Simulation summary

We ran r2SCAN on rhombohedral ZnCr3S6O24 (R3, No. 146) and found that its magnetization M is 0.2 μ_B/atom.
We ran r2SCAN on hexagonal La5Ge3N (P6_3/mcm, No. 193) and found that its magnetization M is 0.0 μ_B/atom.
When CaAg2S2 (P-3m1) is calculated with r2SCAN, the magnetization M is 0.0 μ_B/atom.
When monoclinic Ca2Ba3Si2N6 (C2/c, No. 15) is calculated with HSE06, the magnetization M is 0.0 μ_B/atom.
We ran optB86b-vdW+U+SOC on tetragonal Fe2SmC2 (I4/mmm, No. 139) and found that its magnetization M is 1.1 μ_B/atom.
We ran r2SCAN on tetragonal Al4AgTi5 (P4/mmm, No. 123) and found that its magnetization M is 0.0 μ_B/atom.
When monoclinic V2O4F (Cc, No. 9) is calculated with r2SCAN+U, the magnetization M is 0.0 μ_B/atom.
We ran r2SCAN on rhombohedral antimony(III) chloride (SbCl3) (R-3c, No. 167) and found that its magnetization M is 0.0 μ_B/atom.
When rhombohedral TiNa2TeO6 (R3, No. 146) is calculated with r2SCANh, the magnetization M is 0.0 μ_B/atom.
When cubic ZnRhCoMn (F-43m, No. 216) is calculated with r2SCAN, the magnetization M is 0.0 μ_B/atom.
When monoclinic nickel metavanadate (NiV2O6) (C2/m, No. 12) is calculated with r2SCAN+U, the magnetization M is 0.0 μ_B/atom.
When cubic AuEu2Ge (Fm-3m, No. 225) is calculated with LDA (VWN), the magnetization M is 3.4 μ_B/atom.
We ran r2SCAN on hexagonal Al5Sr3P (P-62m, No. 189) and found that its magnetization M is 0.0 μ_B/atom.
When trigonal Bi2MnSr3O9 (P-3m1, No. 164) is calculated with HSE06, the magnetization M is 0.2 μ_B/atom.
When trigonal RhPdMnO6 (P-31c, No. 163) is calculated with r2SCAN, the magnetization M is 0.2 μ_B/atom.
When hexagonal Os2ZrBa3O9 (P6_3/mmc, No. 194) is calculated with r2SCAN, the magnetization M is 0.0 μ_B/atom.
We ran r2SCAN on tetragonal PtFeSc2 (P4/mmm, No. 123) and found that its magnetization M is 0.3 μ_B/atom.
When Na2CoF2Cl2 (C2/m) (spins up-down-up-down) is calculated with PBEsol, the magnetization M is 0.0 μ_B/atom.
We ran r2SCAN on orthorhombic Co2SrGeN (Cmcm, No. 63) and found that its magnetization M is 0.0 μ_B/atom.
When monoclinic Zn3Co4Nb2 (C2/m, No. 12) is calculated with r2SCAN, the magnetization M is 0.0 μ_B/atom.
We ran r2SCAN on tetragonal In4SrBa3 (P4/mmm, No. 123) and found that its magnetization M is 0.0 μ_B/atom.
We ran r2SCAN on orthorhombic Ti3ZrSb2 (Pmc2_1, No. 26) and found that its magnetization M is 0.0 μ_B/atom.
We ran r2SCAN+rVV10 on monoclinic NpK2GeS4 (P2/m, No. 10) and found that its magnetization M is 0.0 μ_B/atom.
When Y3CoAlS7 (P63) is calculated with r2SCAN, the magnetization M is 0.0 μ_B/atom.
We ran r2SCAN+rVV10 on rhombohedral CoLa7Br12 (R-3, No. 148) and found that its magnetization M is 0.0 μ_B/atom.
We ran r2SCAN on tetragonal Al3OsMn (I4mm, No. 107) and found that its magnetization M is 0.0 μ_B/atom.
When CoGa2Se4 (I-42m) (+1.5% biaxial strain in the (001) plane) is calculated with r2SCAN, the magnetization M is 0.0 μ_B/atom.
We ran r2SCAN on tetragonal GaPtNi2 (P4/mmm, No. 123) and found that its magnetization M is 0.2 μ_B/atom.
When Cs3CuF6 (C2/m) is calculated with r2SCAN, the magnetization M is 0.0 μ_B/atom.
When tetragonal Ni5Co4 (I4/mmm, No. 139) is calculated with r2SCAN, the magnetization M is 1.2 μ_B/atom.
We ran r2SCAN on SrCaYRuO6 (P21) and found that its magnetization M is 0.0 μ_B/atom.
We ran MS-PBEl on tetragonal AlCo3Ti2 (P4/mmm, No. 123) and found that its magnetization M is 0.4 μ_B/atom.